DFT-r2SCAN run on cubic lithium tetrafluoroantimonate(210) surface (P2₁3, cubic), top layer F, then Sb finished: occupied surface-state energy referenced to the valence band top = 0.54 eV, unoccupied surface-state position below the conduction band edge = 0.73 eV, average surface stress (fxx + fyy)/2 (positive in tension) = 0.1 N/m
r²SCAN+U run on monoclinic O4 V1 Zr1(001) surface (C2/m, monoclinic), top layer O, then O and ZrV finished: occupied surface-state energy referenced to the valence band top = 0.38 eV, average surface stress (fxx + fyy)/2 (positive in tension) = 0.8 N/m